Simulation summary

cubic La2PtPd in Fm-3m
functional: OFR2
conventional cell volume (Z = 4): 379.8 Å³

Ge3AsO4F3 in R3
functional: PBEsol
unit cell volume (hexagonal axes, Z = 3): 571.4 Å³
volume per atom: 17.31 Å³

rhombohedral Mg4Se3S in R3m
functional: r2SCAN+rVV10
unit cell volume (hexagonal axes): 601.2 Å³
number of atoms in the cell: 24
volume per atom: 25.05 Å³

β-Ge3N4 in P63/m
functional: BLYP
cell volume: 183.1 Å³
number of formula units Z: 2
volume per atom: 13.08 Å³

monoclinic Y4CoIrPd in P2/m
functional: GAM
conventional cell volume: 324.7 Å³
number of atoms in the cell: 14
volume per atom: 23.19 Å³

orthorhombic Rh2PtCu2Al3 in Cmm2
functional: HSE12s
cell volume: 214.9 Å³
number of atoms in the cell: 16

tetragonal HfTiMoPd in P4mm
functional: r2SCAN+SOC
unit-cell volume (Z = 1): 67.41 Å³
volume per atom: 16.85 Å³

cubic Hf4Ta4Ti7Mn in P-43m
functional: SevenNet-l3i5 (machine-learned potential)
conventional cell volume (16 atoms): 293.6 Å³
volume per atom: 18.35 Å³

tetragonal BaRh4Ir4Ga6Bi2 in P4/mmm
functional: r2SCAN
conventional cell volume: 298.4 Å³
number of atoms in the cell: 17

alpha-NiS in P63/mmc
functional: PET-OMAD-S (machine-learned potential)
volume of the unit cell: 50.96 Å³
number of atoms in the cell: 4

tetragonal Zn3Mn2FeSn6N12 in I-4
functional: r2SCAN
volume of the conventional unit cell (Z = 2): 657.6 Å³
volume per atom: 13.70 Å³

monoclinic C10H4Cl2N4Te4 in P2_1/c
functional: r2SCAN+D3(BJ)
unit cell volume: 756.7 Å³
number of formula units Z: 2

rhombohedral Co3Ag3Sn2 in R3m
functional: MACE-MPA-0 (machine-learned potential)
unit cell volume (hexagonal axes, Z = 3): 421.2 Å³

trigonal Ta6CN2 in P312
functional: PET-OMat-S (machine-learned potential)
unit cell volume (9 atoms): 122.6 Å³
volume per atom: 13.62 Å³

tetragonal Sr8Pd23AuO32 in I-4m2
functional: r2SCAN
unit cell volume: 1605 Å³
number of atoms in the cell: 128

hexagonal SnSiO4 in P6_3
functional: HSE06
unit cell volume: 234.8 Å³
number of formula units Z: 2

triclinic MgPdCl5 in P-1
functional: r2SCAN+rVV10
volume of the unit cell: 316.1 Å³
number of formula units Z: 2

SrPdCuZn in R3m
functional: PET-OMAD-S (machine-learned potential)
unit cell volume (hexagonal axes, Z = 3): 250.6 Å³

hexagonal V3Zn3Al in P6_3/m
functional: r2SCAN
volume of the conventional unit cell: 192.2 Å³
number of formula units Z: 2

trigonal caesium silver bismuth chloride in P-3m1
functional: r2SCAN+rVV10
unit cell volume (Z = 1): 305.4 Å³

monoclinic Pb3Hg2Te5 in C2/m
functional: MACE-MPA-0 (machine-learned potential)
unit cell volume (Z = 2): 664.3 Å³
volume per atom: 33.21 Å³

trigonal YSc2In3N6 in P-3m1
functional: rMS-RPBEl
volume of the unit cell (Z = 1): 153.6 Å³

rhombohedral nickel monoselenide in R-3m
functional: r2SCAN+rVV10
unit-cell volume (hexagonal axes, Z = 6): 198.5 Å³

Ti6InSb in Amm2
functional: r2SCAN
unit-cell volume: 287.5 Å³
number of atoms in the cell: 16